We ran PET-OMat-S+D3(BJ) (machine-learned potential) on Hg3S2Te [P3m1] and found that its cell volume is 173.2 Å³ and its number of formula units Z is 1.

We ran r²SCAN on Ti4CrTc5 [P4/mmm] and found that its unit cell volume (10 atoms) is 143.8 Å³ and its volume per atom is 14.38 Å³.